KNaMg2H2F4 in Immm by the Bethe-Salpeter equation (on r2SCAN's bands) => BSE binding energy of the lowest singlet exciton 1.239 eV, first bright exciton energy above S1 118 meV, energy of the first non-dark singlet exciton relative to the lowest singlet 118 meV, total oscillator strength f_tot of the first bright exciton 3.45 per nm³, oscillator strength f of the lowest-energy bright exciton, maximized over light polarization 10.3 per nm³, energy of the lowest singlet exciton relative to the lowest triplet 713.8 meV
KMgHF2 in P4/mmm by the Bethe-Salpeter equation (on r2SCAN's bands) => BSE binding energy of the lowest singlet exciton 1.512 eV, first bright exciton energy above S1 0.000 meV, energy of the first non-dark singlet exciton relative to the lowest singlet 0.000 meV, total oscillator strength f_tot of the first bright exciton 7.04 per nm³, oscillator strength f of the lowest-energy bright exciton, maximized over light polarization 21.1 per nm³, energy of the lowest singlet exciton relative to the lowest triplet 1058.4 meV